DFT results

Nb5Si3 (pentaniobium trisilicide) (I4/mcm, #140)
functional: r2SCAN
shear modulus: 135 GPa
Young's modulus: 332 GPa
expt.: Young's modulus = 330 GPa

ZnInGaTe2Se2 (P1, #1)
functional: r2SCAN+rVV10 and r2SCAN
remark: signs depend on the cell's orientation
piezoelectric strain coefficient (d11): -1.5 pC/N
piezoelectric strain coefficient (d12): 0.7 pC/N
piezoelectric strain coefficient (d13): 0.2 pC/N
piezoelectric strain coefficient (d14): 3.6 pC/N
piezoelectric strain coefficient (d15): -1.9 pC/N
piezoelectric strain coefficient (d16): 0.5 pC/N